formula & space group & system & theory & remark & result \\
\hline
BaPb$_{3}$Br$_{4}$F$_{4}$ & P4mm & - & r2SCAN meta-GGA & - & Br 4p orbital occupancy per atom 5.5; Br 4p-band center vs. VBM (occupied states) -1.04 eV; F 2p orbital occupancy per atom 5.7; F 2p-band center vs. VBM (occupied states) -3.35 eV \\
SnGaBa2P & P21/m & holes in the valence band & HSE06 + SOC & - & 300 K Seebeck coefficient when doped to 1e+18 carriers per cubic centimeter 367 μV K⁻¹; 300 K Seebeck coefficient when doped to 1e+19 carriers per cubic centimeter 194 μV K⁻¹; 300 K Seebeck coefficient when doped to 1e+20 carriers per cubic centimeter 68 μV K⁻¹; 300 K Seebeck coefficient when doped to 1e+21 carriers per cubic centimeter 22 μV K⁻¹ \\
C18H8Cl2CuI2N2O2 & P21/c & - & r²SCAN+rVV10 & - & V$_{zz}$ at the I nucleus 108 ×10²¹ V/m²; EFG asymmetry (I) 0.13; I quadrupolar coupling constant C$_{Q}$ (absolute value) 1803 MHz; highest zero-field quadrupole resonance frequency of the I nuclei 539 MHz; V$_{zz}$ at the Cl nucleus 35.3 ×10²¹ V/m²; EFG asymmetry (Cl) 0.04 \\
MgBeTe$_{2}$ & P$\bar{4}$m2 & - & r2SCAN meta-GGA & - & refractive index for light polarized perpendicular to the c axis 2.438; n$_{c}$ 2.431 \\
LiNa$_{2}$CuO$_{2}$ & I4/mmm & - & PET-MAD-S 1.6+D3(BJ) (machine-learned potential) & - & VRH shear modulus G 31.21 GPa; aggregate Young's modulus Y (VRH) 78.92 GPa; Hill-averaged Poisson ratio 0.264; longitudinal sound speed in the polycrystalline material 5.649 km/s; transverse elastic wave velocity in the polycrystal 3.196 km/s; Debye temperature from elastic wave velocities 445.0 K \\
Sc3In on β-Ga2O3(001) & - & - & r²SCAN with HSE06 band edges & this method failed its lab check & n-type Schottky barrier height -0.03 eV; p-type Schottky barrier height 4.21 eV \\
CdN$_{6}$ & C2 & at 5 GPa & DFT (PBEsol) & - & frequency of the lowest Γ-point optical mode (negative values denote imaginary frequencies) 63.52 1/cm; orientationally averaged electronic relative permittivity ε$_{r}$,∞ 4.419; isotropically averaged refractive index n(λ → ∞) 2.102 \\
LaSb$_{3}$S$_{6}$ & P2$_{1}$/m & - & r²SCAN+rVV10 & - & hole effective mass along b 0.95 mₑ; hole effective mass along [101] 1.3 mₑ; hole effective mass along [10$\bar{1}$] 2.8 mₑ \\